Simulation summary

formula	symmetry	method	result
Cu3TeS3Cl	R3m	r²SCAN+rVV10	mass per unit volume 4.75 g cm⁻³; E_hull (compound itself excluded from the hull) 19 meV per atom; E_coh per atom 3.50 eV atom⁻¹
In3Si2H2S3	P21/m	r²SCAN+rVV10	conduction-band density of states effective mass 0.39 m₀; m*_e along the lightest axis 0.25 m₀; heaviest principal electron mass 9.66 m₀; energy separation to the next conduction band at the CBM 0.17 eV; hole density-of-states effective mass 0.82 m₀; smallest principal effective mass of holes 0.16 m₀